First-principles data

At the DFT (r2SCAN) level, Ga7AlSb8 in F-43m shows a square root of the 1D mean-square displacement of Al at 0 K of 5.4 pm, a square root of the 1D mean-square displacement of Al at 300 K of 10.3 pm, a square root of the 1D mean-square displacement of Ga at 0 K of 4.5 pm, a square root of the 1D mean-square displacement of Ga at 300 K of 10.4 pm, a square root of the 1D mean-square displacement of Sb at 0 K of 3.8 pm and a square root of the 1D mean-square displacement of Sb at 300 K of 9.6 pm.

At the DFT (r2SCAN) level, β-strontium cyanamide shows a square root of the 1D mean-square displacement of C at 0 K of 6.1 pm, a square root of the 1D mean-square displacement of C at 300 K of 11.4 pm, a square root of the 1D mean-square displacement of N at 0 K of 6.8 pm, a square root of the 1D mean-square displacement of N at 300 K of 13.2 pm, a square root of the 1D mean-square displacement of Sr at 0 K of 4.5 pm and a square root of the 1D mean-square displacement of Sr at 300 K of 11.8 pm.

At the DFT (r2SCAN) level, indium monosulfide in Pnnm, no. 58 shows a square root of the 1D mean-square displacement of S at 0 K of 5.3 pm, a square root of the 1D mean-square displacement of S at 300 K of 11.0 pm, a square root of the 1D mean-square displacement of In at 0 K of 4.3 pm and a square root of the 1D mean-square displacement of In at 300 K of 11.6 pm.